Simulation summary

- ZnAl2Se4 (I-42m): r²SCAN m_e* in the ab plane 0.21 m0, conduction-band effective mass along c 0.24 m0
- La2PtCu3 (Fmmm), neutral Cu vacancy, Cu-rich: r²SCAN formation energy 0.51 eV
- Ba2CaMoO6 (Fm-3m), (111) surface, ending in half a plane of Ca over Ba: r²SCAN out-of-plane displacement of outer calcium atoms (positive away from the slab centre) -0.17 Å
- HfO2 (Pca21), Mg on Hf's site next to interstitial H: r²SCAN (remark: the host may rearrange around Mg_Hf–H_i(+1)) transition level (1+/1-) above E_v 0.19 eV
- FeSnSbO6 (P-31c): r2SCAN+U energy separation to the next valence band of the same spin 0.01 eV
- tetragonal BaO2 (001) with a fcc Cu (100) overlayer: r2SCAN+rVV10 (remark: this method failed a lab check: work of separation) ideal work of separation (W_sep) 1.73 J/m^2
- KMg4Bi3 (P4/mmm): PBEsol bulk modulus B_0 23 GPa
- ScHf2Ag (Pmma): r²SCAN electronic DOS at the Fermi energy 0.70 per eV per atom
- Rb4Np3S10 (I4/mmm), Np-237 Mossbauer data: r2SCAN+rVV10 mean isomer shift δ with respect to NpAl2 -24 mm/s
- MgYSn2 (I4/mmm), (100) slab, 6.8 Å thin film: r²SCAN average nearest-neighbor distance 3.266 Å, geometric slab thickness excluding atomic radii 4.785 Å, closest atom–atom distance 3.251 Å
- Rb2CdCl4 (I4/mmm), (101) slab, top layer a half layer of Cl, then Rb: r2SCAN+rVV10 direction-averaged surface stress (tensile positive) -0.1 N/m
- Rb6PuO6 (R-3): r²SCAN conduction-band density-of-states effective mass 17 m0, effective density of states for electrons at T = 300 K 1.8e+21 cm^-3, separation between the lowest conduction band and the next one of the same spin 0.00 eV, energy separation to the opposite-spin conduction band minimum 0.37 eV, density of states effective mass of holes 15 m0, valence-band effective DOS at 300 K 1.4e+21 cm^-3
- MoGeSi (I4mm): r2SCAN, for the best-conducting or the mean polarisation (remark: above a zero of ε1 at 0.44 eV that is too damped to count) ħω_p of the lowest plasmon (most conductive polarisation or polarisation average) 20.49 eV
- Pd3Co (P63/mmc): PBEsol volume 13.8 Å³/atom
- Li3BO3 (P21/c): r2SCAN+rVV10 modulus of elasticity in shear 46 GPa, Young's modulus E 116 GPa
- YNi2GeSi (I4mm): r²SCAN bare Drude plasma energy 4.96 eV, lowest principal unscreened plasma frequency 4.49 eV, lowest plasmon frequency 16.38 eV, negative of the ratio of the real to the imaginary part of the permittivity at 633 nm 0.06, solar absorptance α_s (opaque) 44 %, VLT (10 nm film) 41 %
- Ni3Si (Pmmn): r²SCAN ΔH_f -0.40 eV per atom; vs observed: Ni3Si (β', cubic, Pm-3m): formation enthalpy -35.5 kcal/mol, or -0.385 eV/atom
- brannerite CdV2O6, H(i): r2SCAN with HSE06 band edges number of unpaired electrons (q = +1) 0.00, number of unpaired electrons (q = 0) 1
- cubic PdS2: r²SCAN principal component of the electric field gradient at the sulfur site 15.2 ×10²¹ V/m², η_Q(S) 0.00, S quadrupolar coupling magnitude 25.4 MHz, highest S NQR frequency 12.7 MHz
- Cu2GaBS4 (I-4), mobile holes (h⁺): r2SCAN+SOC Seebeck coefficient (1e+18 cm⁻³ doping, 900 K) 802 μV/K, Seebeck coefficient (1e+19 cm⁻³ doping, 900 K) 604 μV/K, Seebeck coefficient (1e+20 cm⁻³ doping, 900 K) 406 μV/K, Seebeck coefficient (1e+21 cm⁻³ doping, 900 K) 214 μV/K
- WMoTe3Se (P3m1): r2SCAN+rVV10 and r2SCAN largest thickness-shear coupling k² 0.0 %, maximum e_31,f of a clamped film 0.02 C m⁻², maximum energy harvesting figure of merit 0 GPa
- TaGa2Al (I-4m2): r²SCAN total DOS at the Fermi energy calculated with SOC 0.12 per eV per atom
- Y2ZnO4 (C2/m), Li(Zn): r2SCAN with HSE06 band edges emission FWHM at 300 K for electron capture in charge state 0 0.70 eV
- NaLaAuBi (F-43m): PET-OMat-S (machine-learned potential) longitudinal wave speed c_L in a polycrystal 2.761 km/s, speed of sound (shear waves, polycrystal) 1.381 km/s, Θ_D (elastic) 151.5 K